DFT results

HSEsol gives TbTiO3F (P21/c) (remark: 4f moments left out) a net magnetic moment of 0.00 μB per formula unit.
DFT-r2SCAN predicts that Y2SeS2 (Pnma) has a net moment of 0.00 μB/formula unit.
r2SCAN+rVV10 predicts that MnTeS (P3m1) has a net moment per formula unit of 3.1 μB.
DFT (LDA) gives CdZnCu$_{4}$O$_{8}$ (F-43m) a total magnetic moment of 5.11 μB/formula unit.
DFT-r2SCAN gives Ti$_{6}$Au$_{2}$N$_{5}$ (R-3m) a magnetic moment of 0.00 μB/formula unit.
DFT-r2SCAN gives Al$_{2}$SrSe$_{4}$ (I422) a total moment μ$_{tot}$ of 0.00 μB per formula unit.
DFT-r2SCAN gives AlNaP (C2/m) a total magnetic moment of 0.00 μB/formula unit.
r2SCAN+rVV10 gives Pu3TeBr7 (P3m1) a total spin moment of 15.00 μB per formula unit.
r2SCANh gives Cd$_{7}$HgBe$_{8}$Ge$_{16}$P$_{32}$ (I-4) a total moment μ$_{tot}$ of 0.00 μB per formula unit.
DFT-r2SCAN gives Sn$_{3}$Ge (Pna2$_{1}$) a magnetic moment of 0.00 μB per formula unit.
DFT-PBEsol predicts that Au$_{4}$V (I4/m) (remark: other calculations of this phase find no net moment) has a magnetic moment of 1.82 μB/formula unit.
DFT-PBEsol predicts that samarium ferrite (Pnma) (remark: doubtful: the cells may differ in a second way, such as a distortion that only some of them made, so their differences needn't come from the stated change; other calculations of this phase find no net moment) has a total spin moment of 8.25 μB per formula unit.
DFT (LDA) predicts that fcc chromium(II) hydride (remark: not the ground state; doubtful) has a magnetic moment of 0.00 μB/formula unit.
DFT-r2SCAN predicts that GaTi$_{2}$N (R-3m) has a total magnetic moment of 0.00 μB per formula unit.
PBEsol+SOC gives FeGa$_{3}$N$_{4}$ (P-43m) (remark: not the ground state) a total spin moment of 4.98 μB per formula unit.
BEEF-vdW predicts that ScZrCH (P3m1) has a total magnetic moment per formula unit of 0.77 μB.
DFT-r2SCAN predicts that BeMgSe$_{2}$ (I-42d) has a total spin moment of 0.00 μB/formula unit.
DFT-r2SCAN predicts that YbZr2F11 (Ibam) has a magnetic moment of 1.00 μB/formula unit.
r2SCAN0 gives PdB2O4 (I-42d) a net moment per formula unit of 0.00 μB.
PBEsol+SOC gives gadolinium monosilicide (Pnma) (remark: other calculations of this phase find no net moment) a magnetic moment per formula unit of 7.21 μB.
DFT-r2SCAN predicts that Os$_{3}$Ni$_{2}$Ti$_{3}$Hf$_{2}$ (P4mm) has a total magnetic moment of 0.00 μB per formula unit.
LAK gives RhTi$_{3}$ (Fm-3m) (remark: not the ground state; doubtful: the cells may be in different spin or electronic states, so their differences needn't come from the stated change) a total moment μ$_{tot}$ of 3.03 μB per formula unit.
DFT-PBE predicts that Nb3Sb2Te5 (I-43m) has a total magnetic moment of 0.00 μB/formula unit.
DFT-r2SCAN predicts that NiCoGe$_{2}$ (Pmn2$_{1}$) (remark: the magnetic order is undecided) has a total spin moment of 0.00 μB/formula unit.
r2SCAN+rVV10 predicts that RaSbO$_{2}$Cl (Cmcm) has a total magnetic moment of 0.00 μB per formula unit.
DFT-HSE06 predicts that Li$_{8}$MnCrP$_{4}$O$_{8}$ (P-4) (remark: the magnetic order is undecided) has a magnetic moment of 1.00 μB per formula unit.
DFT-r2SCAN gives Hf$_{2}$PdO$_{5}$ (P4/mbm) a total moment μ$_{tot}$ of 0.00 μB per formula unit.
DFT-PBEsol predicts that Ti7Nb8C16Bi (P-1) has a total magnetic moment per formula unit of 0.00 μB.
DFT-r2SCAN predicts that iron monoboride (I4$_{1}$/amd) has a net moment per formula unit of 2.13 μB.
DFT-r2SCAN predicts that Mn$_{4}$Cu$_{7}$Sr$_{6}$O$_{10}$S$_{6}$ (Cmm2) has a total magnetic moment per formula unit of 0.00 μB.
r2SCAN+rVV10 predicts that CdDyCsS$_{3}$ (Cmcm) (remark: 4f moments left out) has a total spin moment of 0.00 μB per formula unit.
DFT-r2SCAN gives Zn$_{2}$Au$_{8}$Ti (C2/m) a magnetic moment per formula unit of 0.00 μB.